Simulation summary

Br2 Cs2 Se2 U1 (space group I4/mmm) / r²SCAN+rVV10 / maximum integrated spin magnetization within an atomic sphere: 2.01 μ_B
Fe3 Ge2 Si1 Ti3 (space group P-62m) / DFT-r2SCAN / maximum integrated spin magnetization within an atomic sphere: 2.12 μ_B
Cr1 Pt1 Rh2 (space group I-4m2) / DFT-r2SCAN / maximum integrated spin magnetization within an atomic sphere: 2.86 μ_B
Co1 Ga1 Ir1 Zr1 (space group F-43m) / DFT-r2SCAN / maximum integrated spin magnetization within an atomic sphere: 1.51 μ_B